Computed values

Crystal	Method	Remark	Hole barrier [eV]
a-HfO2 with a Ni3Cr overlayer	r²SCAN with HSE06 band edges	a learned potential made the glass; doubtful	3.605
a-SiO2 with a Ni3Y overlayer	r²SCAN with HSE06 band edges	a learned potential made the glass; doubtful	5.615
a-Al2O3 with an Au3Hf overlayer	r²SCAN with HSE06 band edges	a learned potential made the glass; doubtful	4.01
amorphous Zn0.6Ta0.4O1.6 on GaN	r²SCAN with hybrid band edges	a learned potential made the glass	0.957